crystal & symmetry & case & functional & remark & result \\
\hline
K2Y4Cu4Se9 & C2/m & (001) surface, ending in Se over Y and, on the other side, ending in Se over KCu & r2SCAN & - & mean surface excess energy per unit area 0.45 J/m^2; average isotropic surface stress (positive = tensile) 0.1 N/m \\
Ti3HfGe2Si6 & C2 & neutral Si vacancy defect (Vac_{Si}) (next to 4 Ge, 1 Hf, 5 Si and 4 Ti), supercell size: 36 atoms, reference: pure elements & PBEsol & - & E_form 2.70 eV \\
SnInCu2Ag2Sc2 & P-4m2 & - & r2SCAN+SOC & - & average volume per atom 17.7 Å³/atom \\
Pb3P2S8 & P2_13 & - & r2SCAN+rVV10 & - & 6s orbital population per Pb atom (occupied states) 2.0; occupied Pb 6s band center relative to the valence band maximum -6.62 eV; 6p orbital population per Pb atom (occupied states) 1.4; 3p orbital population per P atom (occupied states) 2.8; 3p orbital population per S atom (occupied states) 4.6; occupied S 3p band center relative to the valence band maximum -2.21 eV \\
WAc2LiO6 & P2_1/c & - & r2SCAN+U shifted to the HSE06 gap & - & long-wavelength index of refraction 2.22; electronic contribution to the dielectric constant 4.92; refractive index at 589 nm 2.34; Δn(λ → ∞) 0.021; double refraction for 589 nm light 0.274; energy at which direct absorption first reaches 1 per micrometre 1.71 eV \\
IrTiSrO6 & P312 & - & r2SCAN & - & m*_DOS (electrons) 7.2 mₑ; effective density of states in the conduction band at 300 K 4.9e+20 cm^-3; gap to the next-higher conduction band in the same spin channel 0.07 eV; hole effective mass mh* 12 mₑ; effective hole mass for density of states calculations 12 mₑ; effective density of states in the valence band at 300 K 1.1e+21 cm^-3 \\
Cu3Rb2KAs2 & R-3m & - & PET-MAD-S 1.6 (machine-learned potential) & - & VRH shear modulus G 6.01 GPa; E_VRH 16.56 GPa; elastic stiffness c11 33.49 GPa; elastic stiffness c12 10.28 GPa; elastic stiffness c13 19.07 GPa; elastic stiffness c33 44.66 GPa \\
Ga4Mg4Ba3 & Immm & - & r2SCAN & - & optical dielectric constant (real part, 633 nm) 0.55; absorptive part ε2 of the complex permittivity for 633 nm light 24 \\
Fe(SeO4)Cl & P4/nmm & - & r2SCAN+U & - & unsigned quadrupole coupling constant (QCC) of Cl 35.3 MHz; highest-frequency Cl NQR line 17.7 MHz; electric field gradient Vzz at O 18.0 ×10²¹ V/m²; η of the EFG at O 0.18; unsigned quadrupole coupling constant (QCC) of O 11.1 MHz; highest-frequency O NQR line 3.32 MHz \\
TaSr2O3N & Immm & - & r2SCAN & - & convex hull distance ΔE_hull 46 meV per atom; cohesive energy of the solid 6.30 eV per atom; crystallographic density Dx 6.76 g cm⁻³; formation energy with SOC -2.747 eV per atom \\
K3OCl & Pnma & - & r2SCAN+rVV10 & - & maximum phonon frequency 350 cm-1; highest Γ-point LO phonon wavenumber 350 cm-1; average phonon wavenumber 142 cm-1; Debye temperature from the first moment of the phonon density of states 273 K; width of the widest forbidden frequency range between phonon bands 32 cm-1; zero-point energy (ZPE) 26.5 meV per atom \\
Sn3Rh on amorphous ZrO2 & - & - & r2SCAN with HSE06 band edges & a learned potential made the glass; doubtful & Schottky barrier height for holes 3.658 eV \\